Calculated properties

Formula & Space group & Method & Result \\
\hline
V2Ru3 & I4/mmm & r2SCAN & G 108 GPa; modulus of elasticity 284 GPa; transverse contraction ratio 0.32; calculated density 9.91 g/cm³; bulk modulus 260 GPa; universal anisotropy 0.03 \\
CsReCl$_{4}$ & Ama2 & r2SCAN+rVV10 & G 7.2 GPa; modulus of elasticity 19.0 GPa; transverse contraction ratio 0.32; calculated density 4.42 g/cm³; bulk modulus 17.8 GPa; universal anisotropy 0.14 \\
BaRh$_{2}$Si$_{9}$ & C2/c & PBEsol & G 74 GPa; modulus of elasticity 185 GPa \\
Ti$_{5}$Fe$_{8}$Ge$_{3}$ & Pm-3m & r2SCAN & G 144 GPa; modulus of elasticity 355 GPa \\
Sc$_{2}$HfZr$_{2}$ & Cmcm & r2SCAN & G 31.1 GPa; modulus of elasticity 82.0 GPa; transverse contraction ratio 0.32; calculated density 6.34 g/cm³; bulk modulus 74.8 GPa; universal anisotropy 1.3 \\
La$_{2}$PtSi$_{3}$ & Fmmm & r2SCAN & G 65.2 GPa; modulus of elasticity 161 GPa; transverse contraction ratio 0.24; calculated density 7.00 g/cm³; bulk modulus 99.0 GPa; universal anisotropy 0.17 \\
MoRh$_{3}$Al$_{2}$ & P4/mmm & r2SCAN & G 138 GPa; modulus of elasticity 348 GPa; transverse contraction ratio 0.26; calculated density 9.32 g/cm³; bulk modulus 241 GPa; universal anisotropy 0.16 \\
ordered MoSe$_{1.5}$S$_{0.5}$ & P-6m2 & r2SCAN+rVV10 & G 36.0 GPa; modulus of elasticity 87.8 GPa; transverse contraction ratio 0.22; calculated density 6.39 g/cm³; bulk modulus 39.0 GPa; universal anisotropy 4.3 \\